DFT results

MS1 run on NbRu4Al3 (Pmmm) finished: cell volume V = 111.4 Å³, number of atoms in the cell = 8
TM run on phi-AgIn2 (I4/mcm) finished: cell volume V = 259.6 Å³, number of formula units Z = 4, volume per atom = 21.63 Å³
r2SCAN+rVV10 run on tetragonal Sc₆Cs₄CCl₁₃ (#141) finished: cell volume V (96 atoms) = 2367 Å³
rigid-ion Morse (force field) run on magnesium metasilicate ilmenite finished: cell volume V (hexagonal axes, Z = 6) = 277.7 Å³
HSE run on Pb2Se3S (R-3m) finished: cell volume V (hexagonal axes) = 1038 Å³, number of atoms in the cell = 36
r²SCAN run on orthorhombic Ga₉Pd₂Ca₃ (#71) finished: cell volume V (Z = 2) = 515.5 Å³
r²SCAN run on monoclinic Al₃GaP₃As (#6) finished: cell volume V = 168.5 Å³, number of formula units Z = 1, volume per atom = 21.06 Å³
r²SCAN run on orthorhombic ordered W₀.₀₆₂₅Mo₀.₉₃₇₅ (#65) finished: cell volume V (32 atoms) = 501.1 Å³
r2SCAN+rVV10 run on rhombohedral CeSrN₂ (#166) finished: cell volume V (hexagonal axes, Z = 3) = 203.8 Å³, volume per atom = 16.98 Å³
r²SCAN run on monoclinic AuPr₂P₂O (#12) finished: cell volume V (Z = 4) = 495.1 Å³, volume per atom = 20.63 Å³
GGA-PBE run on cubic AlGa₃N₄ (#215) finished: cell volume V = 94.38 Å³, number of formula units Z = 1, volume per atom = 11.80 Å³
GGA-PBEsol run on rhombohedral Cu₂NiPt (#160) finished: cell volume V (hexagonal axes) = 147.5 Å³, number of formula units Z = 3
PBE+D3(BJ) run on trigonal PtHfSe₄ (#164) finished: cell volume V (6 atoms) = 134.6 Å³
r²SCAN run on orthorhombic PdTiGeSi (#31) finished: cell volume V (Z = 2) = 128.2 Å³
AM05 run on tetragonal Au₂Lu (#139) finished: cell volume V (6 atoms) = 115.7 Å³, volume per atom = 19.29 Å³
GGA-PBEsol run on chalcopyrite magnesium silicon phosphide (#122) finished: cell volume V (16 atoms) = 331.3 Å³
r²SCAN run on rhombohedral InNi₆ (#148) finished: cell volume V (hexagonal axes, Z = 3) = 251.1 Å³
MACE-MPA-0 (machine-learned potential) run on rhombohedral ScLaB₂O₆ (#148) finished: cell volume V (hexagonal axes, Z = 3) = 361.4 Å³
rVV10 run on SnF4 (C2/c) finished: cell volume V = 239.7 Å³, number of atoms in the cell = 20, volume per atom = 11.98 Å³
r2SCAN+rVV10 run on orthorhombic CuBiSe₂ (#62) finished: cell volume V = 393.0 Å³, number of formula units Z = 4
r2SCAN+rVV10 run on InBNAs (P3m1) finished: cell volume V (Z = 1) = 64.49 Å³, volume per atom = 16.12 Å³
PET-OMat-S+D3(BJ) (machine-learned potential) run on rhombohedral CdK₄AsP (#160) finished: cell volume V (hexagonal axes) = 756.2 Å³, number of formula units Z = 3
r2SCAN+D3(BJ) run on monoclinic TiHfSe₄ (#10) finished: cell volume V = 140.9 Å³, number of formula units Z = 1
revPBE run on AlH3 (R-3c) finished: cell volume V (hexagonal axes, Z = 6) = 219.8 Å³, volume per atom = 9.160 Å³
r²SCAN run on rhombohedral Be₃PtRu₃V (#166) finished: cell volume V (hexagonal axes, 24 atoms) = 277.9 Å³
r²SCAN run on YPaIr (Pnma) finished: cell volume V = 286.8 Å³, number of atoms in the cell = 12
PET-OMat-S (machine-learned potential) run on rhombohedral SnPbAgNaCl₆ (#146) finished: cell volume V (hexagonal axes) = 876.7 Å³, number of atoms in the cell = 30
MS1 run on rhombohedral InY₃S₆ (#146) finished: cell volume V (hexagonal axes, Z = 3) = 746.8 Å³
r²SCAN run on Hf2PtNiGe2 (R3m) finished: cell volume V (hexagonal axes, 18 atoms) = 322.1 Å³, volume per atom = 17.89 Å³
r2SCAN+rVV10 run on monoclinic AlGa₂SbAs₂ (#6) finished: cell volume V = 294.1 Å³, number of atoms in the cell = 12
GGA-PBEsol run on rhombohedral GaInSc₂O₆ (#146) finished: cell volume V (hexagonal axes) = 340.0 Å³, number of formula units Z = 3, volume per atom = 11.33 Å³
LDA run on orthorhombic MnV₂Ta (#71) finished: cell volume V = 104.8 Å³, number of atoms in the cell = 8